Within r²SCAN, LiBaB₃S₆ (space group #9) is found to have a vibrational entropy at 50 K of 42 J/(mol K), a vibrational entropy at 100 K of 102 J/(mol K), a vibrational entropy at 200 K of 204 J/(mol K), a vibrational entropy at 298 K of 282 J/(mol K), a vibrational entropy at 600 K of 444 J/(mol K) and a vibrational entropy at 1000 K of 576 J/(mol K).

Within r²SCAN, Pt4SeS3 (space group P-4m2) is found to have a vibrational entropy at 50 K of 27.2 J/(mol K), a vibrational entropy at 100 K of 78.4 J/(mol K), a vibrational entropy at 200 K of 167.2 J/(mol K), a vibrational entropy at 298 K of 233.6 J/(mol K), a vibrational entropy at 600 K of 364.0 J/(mol K) and a vibrational entropy at 1000 K of 464.0 J/(mol K).